An O vacancy (V_{O}) in Pb2NbO2(SeO3)2Cl (P2_1) (Wyckoff position 2a (0.33, 0.51, 0.76)) was studied in r2SCAN with HSE06 band edges (remark: further charges may be stable), where its trap level Et − Ev (2+/0) equals 2.15 eV and its trap depth Ec − Et (2+/0) equals 1.44 eV.
Within r2SCAN, vanadium at the Si position complexed with Be at the Si position in 4H-carborundum (remark: at or just beyond a band edge in HSE06) is found to have a trap level Et − Ev (2-/3-) of 2.97 eV.
Bi on Si's site next to interstitial Si in diamond cubic Si (Fd-3m) was studied in HSE06, where its trap level Et − Ev (3+/1+) equals 0.32 eV, its trap depth Ec − Et (3+/1+) equals 0.83 eV, its trap level Et − Ev (1+/0) equals 0.67 eV, its trap depth Ec − Et (1+/0) equals 0.48 eV, its trap level Et − Ev (0/1-) equals 0.93 eV and its trap depth Ec − Et (0/1-) equals 0.22 eV.
Interstitial H (H_{i}) in Cu2HgIn2S5 (Cm) was studied in HSE06, where its trap level Et − Ev (1+/0) equals 0.74 eV and its trap depth Ec − Et (1+/0) equals 0.00 eV.
Within DD-RSH-CAM, the N self-interstitial (N_{i}) in Y2(CN2)3 (yttrium cyanamide) (C2/m) (remark: further charges may be stable) is found to have a trap level Et − Ev (2+/1+) of 1.04 eV, a trap depth Ec − Et (2+/1+) of 3.49 eV, a trap level Et − Ev (1+/0) of 1.91 eV, a trap depth Ec − Et (1+/0) of 2.63 eV, a trap level Et − Ev (0/1-) of 2.84 eV and a trap depth Ec − Et (0/1-) of 1.70 eV.
Within r2SCAN+rVV10 with HSE06 band edges, Sn at the In position (Sn_{In}) in Ba2InSbSe5 (Cmc2_1) (remark: further charges may be stable; By its imaginary polar vibration the perfect crystal would distort at 0 K, and these numbers are for the undistorted form) is found to have a trap level Et − Ev (1+/1-) of 1.08 eV and a trap depth Ec − Et (1+/1-) of 0.40 eV.
Within HSE06, an O vacancy (V_{O}) in T-yttrium orthoniobate (remark: further charges may be stable) is found to have a trap level Et − Ev (2+/1+) of 3.27 eV, a trap depth Ec − Et (2+/1+) of 2.19 eV, a trap level Et − Ev (1+/0) of 4.06 eV and a trap depth Ec − Et (1+/0) of 1.40 eV.
Cd on the Te site (Cd_{Te}) in Cd3BeTe4 (I-42m) was studied in r2SCAN+rVV10 with HSE06 band edges, where its trap level Et − Ev (1-/2-) equals 2.00 eV and its trap depth Ec − Et (1-/2-) equals 0.06 eV.
A S vacancy (V_{S}) in ordered CdSe0.2S0.8 (R3m) (Wyckoff position 3a (0, 0, 0.25)) was studied in r2SCAN+rVV10 with HSE06 band edges (remark: further charges may be stable), where its trap level Et − Ev (2+/0) equals 0.80 eV and its trap depth Ec − Et (2+/0) equals 0.91 eV.
Nd at the Zn position (Nd_{Zn}) in Zn4P6N12S (I-43m) was studied in r2SCAN with HSE06 band edges (remark: 4f levels left out), where its trap level Et − Ev (1+/0) equals 4.63 eV, its trap depth Ec − Et (1+/0) equals 1.20 eV, its trap level Et − Ev (0/1-) equals 5.12 eV, its trap depth Ec − Et (0/1-) equals 0.71 eV, its trap level Et − Ev (1-/2-) equals 5.38 eV and its trap depth Ec − Et (1-/2-) equals 0.45 eV.
In at the Hf position (In_{Hf}) in ferroelectric orthorhombic hafnium dioxide was studied in HSE06 (remark: the host may rearrange around In_Hf(+1)), where its trap level Et − Ev (1+/0) equals 0.47 eV and its trap depth Ec − Et (1+/0) equals 5.62 eV.
Within DD-RSH-CAM, interstitial H (H_{i}) in Sr5Ga6O14 (P2_1/c) is found to have a trap level Et − Ev (1+/1-) of 5.26 eV and a trap depth Ec − Et (1+/1-) of 1.37 eV.
Mg at the Dy position (Mg_{Dy}) in scheelite-type dysprosium orthoniobate was studied in HSE06 (remark: 4f levels left out), where its trap level Et − Ev (2+/1+) equals 0.83 eV, its trap depth Ec − Et (2+/1+) equals 4.63 eV, its trap level Et − Ev (1+/1-) equals 1.18 eV and its trap depth Ec − Et (1+/1-) equals 4.28 eV.
Within r2SCAN+rVV10 with HSE06 band edges, Br at the Se position (Br_{Se}) in In2TeSe4 (I4/m) is found to have a trap level Et − Ev (1+/1-) of 1.40 eV and a trap depth Ec − Et (1+/1-) of 0.66 eV.
Within DD-RSH-CAM, As on O's site in ZnInGaO4 (R3m) (site 3a at 0 0 0.36) (remark: further charges may be stable) is found to have a trap level Et − Ev (0/1-) of 3.48 eV and a trap depth Ec − Et (0/1-) of 0.99 eV.
Se at the As position (Se_{As}) in Sr3Si2As4 (C2/c) (frac. coords [0.24, 0.43, 0.25], Wyckoff symbol 8f) was studied in r2SCAN+rVV10 with HSE06 band edges, where its trap level Et − Ev (1+/0) equals 1.47 eV and its trap depth Ec − Et (1+/0) equals 0.03 eV.
Within r2SCAN with HSE06 band edges, W at the Sb position (W_{Sb}) in double perovskite Ba2InSbO6 (remark: further charges may be stable; Its formation energy is below zero at every Fermi level, so either the crystal takes up this defect in bulk, or a competing phase that would limit it isn't listed) is found to have a trap level Et − Ev (1+/0) of 2.61 eV and a trap depth Ec − Et (1+/0) of 0.01 eV.
The F–F complex (F_{O}–F_{O}) in alpha-beryllia was studied in PBE0 (remark: F_O–F_O(-3) may not be converged; F_O–F_O(-4) may not be converged; the host may rearrange around F_O–F_O(-4)), where its trap level Et − Ev (3-/4-) equals 9.04 eV.
A Cd vacancy (V_{Cd}) in zincblende cadmium(II) sulfide (F-43m) was studied in r2SCAN with HSE06 band edges (remark: further charges may be stable), where its trap level Et − Ev (4+/2+) equals 0.13 eV, its trap depth Ec − Et (4+/2+) equals 1.98 eV, its trap level Et − Ev (1-/2-) equals 1.16 eV and its trap depth Ec − Et (1-/2-) equals 0.94 eV.
Within HSE06, P on S's site in KTbS2 (R-3m) (remark: further charges may be stable; 4f levels left out) is found to have a trap level Et − Ev (3+/1+) of 0.71 eV, a trap depth Ec − Et (3+/1+) of 2.48 eV, a trap level Et − Ev (1+/0) of 1.12 eV, a trap depth Ec − Et (1+/0) of 2.08 eV, a trap level Et − Ev (0/1-) of 1.29 eV and a trap depth Ec − Et (0/1-) of 1.91 eV.
Within r2SCAN with HSE06 band edges, Zn vacancy in Zn2GaPN4 (I-4) (site 2c at 0 0.5 0.25) (remark: further charges may be stable) is found to have a trap level Et − Ev (1-/2-) of 1.43 eV and a trap depth Ec − Et (1-/2-) of 2.45 eV.
N on Se's site in CdInPSe (R3m) was studied in HSE06, where its trap level Et − Ev (0/1-) equals 0.05 eV and its trap depth Ec − Et (0/1-) equals 1.31 eV.
Within HSE06, Mg at the As position (Mg_{As}) in monoclinic arsenic(III) telluride (4i site at (0.29, 0, 0.86)) is found to have a trap level Et − Ev (0/1-) of 0.00 eV and a trap depth Ec − Et (0/1-) of 0.74 eV.
The vacancy–Y complex (V_{F}–Y_{Ca}) in CaF2 (calcium difluoride) (Fm-3m) was studied in HSE06, where its trap level Et − Ev (2+/1+) equals 6.99 eV, its trap depth Ec − Et (2+/1+) equals 2.46 eV, its trap level Et − Ev (1+/0) equals 7.67 eV, its trap depth Ec − Et (1+/0) equals 1.79 eV, its trap level Et − Ev (0/1-) equals 9.14 eV and its trap depth Ec − Et (0/1-) equals 0.31 eV.
Ag on the In site (Ag_{In}) in ordered AgIn0.5Ga0.5S2 (I-4) was studied in HSE06, where its trap level Et − Ev (0/1-) equals 0.53 eV, its trap depth Ec − Et (0/1-) equals 1.30 eV, its trap level Et − Ev (1-/2-) equals 1.08 eV and its trap depth Ec − Et (1-/2-) equals 0.75 eV.
Within HSE06, Br on Te's site in InSiTe (R-3m) is found to have a trap level Et − Ev (1+/0) of 0.88 eV and a trap depth Ec − Et (1+/0) of 0.02 eV.
A Ga vacancy (V_{Ga}) in BaGa2Se4 (Cccm) was studied in r2SCAN+rVV10 with HSE06 band edges, where its trap level Et − Ev (1-/2-) equals 1.80 eV, its trap depth Ec − Et (1-/2-) equals 1.01 eV, its trap level Et − Ev (2-/3-) equals 2.01 eV and its trap depth Ec − Et (2-/3-) equals 0.80 eV.
Within r2SCAN with HSE06 band edges, As on the S site (As_{S}) in ZnAlAsS (R3m) (remark: further charges may be stable) is found to have a trap level Et − Ev (0/1-) of 0.31 eV and a trap depth Ec − Et (0/1-) of 1.96 eV.
Ge at the As position (Ge_{As}) in IrSbAs (P2_1/c) was studied in r2SCAN with HSE06 band edges, where its trap level Et − Ev (0/1-) equals 0.01 eV and its trap depth Ec − Et (0/1-) equals 1.27 eV.
Within r2SCAN with HSE06 band edges, a Se vacancy (V_{Se}) in defect chalcopyrite zinc selenogallate is found to have a trap level Et − Ev (2+/0) of 0.85 eV, a trap depth Ec − Et (2+/0) of 1.67 eV, a trap level Et − Ev (0/2-) of 2.06 eV and a trap depth Ec − Et (0/2-) of 0.46 eV.
A Te vacancy (V_{Te}) in ordered AgAlTe1.5S0.5 (C2) (Wyckoff position 2a (0, 0.7, 0)) was studied in DD-RSH-CAM, where its trap level Et − Ev (2+/0) equals 0.83 eV, its trap depth Ec − Et (2+/0) equals 1.71 eV, its trap level Et − Ev (0/1-) equals 1.65 eV, its trap depth Ec − Et (0/1-) equals 0.88 eV, its trap level Et − Ev (1-/2-) equals 1.91 eV and its trap depth Ec − Et (1-/2-) equals 0.63 eV.
Within r2SCAN, the vacancy–B complex (V_{N}–B_{Al}) in wurtzite aluminium nitride (remark: B_Al–v_N(-3) can rearrange into a lower defect; B_Al–v_N can rearrange into a lower defect) is found to have a trap level Et − Ev (1-/3-) of 4.90 eV.